[PET-OMAD-S (machine-learned potential)] Rb2IBr [#123]: bulk modulus = 12 GPa
[DFT (PBEsol)] hawleyite (CdS), -1.2% biaxial strain in the (001) plane: bulk modulus = 63 GPa; vs experimental value: unstrained CdS (greenockite, P63mc): bulk modulus = 62.7 GPa (single crystal, 298 K, adiabatic)
[DFT (PBEsol)] L12 AuPd3 [Pm-3m]: bulk modulus = 198 GPa
[DFT (PBEsol)] AlB2-type NbB2 [#191], at 8 GPa: bulk modulus = 335 GPa
[PET-OMAD-S (machine-learned potential)] Sn5Si3 [P-43m]: bulk modulus = 51 GPa
[PBE+D3] Se [#152]: bulk modulus = 20 GPa; vs experimental value: Se (hexagonal, P3121): bulk modulus = 7.9 GPa (piston displacement)
[PET-OMAD-S (machine-learned potential)] Be [#194], at 1.5 GPa: bulk modulus = 127 GPa; vs experimental value: Be (hcp, P63/mmc) at ambient pressure: bulk modulus = 110 GPa
[r2SCAN+U] double perovskite Sr2CoNbO6 [#225]: bulk modulus = 188 GPa
[DFT-LDA] ScPb3S4 [#221]: bulk modulus = 71 GPa
[SevenNet-l3i5 (machine-learned potential)] Th5Sb3 [#193]: bulk modulus = 72 GPa
[r2SCAN meta-GGA] LiCaSiB7 [#26]: bulk modulus = 124 GPa
[DFT (PBEsol)] MoTaC2 [#164]: bulk modulus = 335 GPa
[r2SCAN meta-GGA] CaCoOsSi2 [#119]: bulk modulus = 129 GPa
[r2SCAN+U] WMoO6 [P-1]: bulk modulus = 38 GPa
[DFT (PBEsol)] diamond cubic Si [#227]: bulk modulus = 94 GPa; vs experimental value: bulk modulus = 98.8 GPa (diamond)
[r2SCAN+rVV10] TlAuI2 [#140]: bulk modulus = 18 GPa